Calculated properties

With PBE, we obtain for full-Heusler Co2FeSi a conventional cell volume of 177.4 Å³, a number of formula units Z of 4 and a volume per atom of 11.09 Å³.

Calculations on AlSH (space group P1) with HSE06+D3(BJ) yield a volume of the conventional unit cell (Z = 2) of 110.2 Å³.

Calculations on zinc hexafluorostannate (space group R-3) with PET-MAD-S 1.6+D3(BJ) (machine-learned potential) yield a unit cell volume (hexagonal axes, Z = 3) of 308.5 Å³ and a volume per atom of 12.85 Å³.

Calculations on RhPdAs (space group P4/nmm) with HISS yield a unit cell volume (6 atoms) of 91.15 Å³.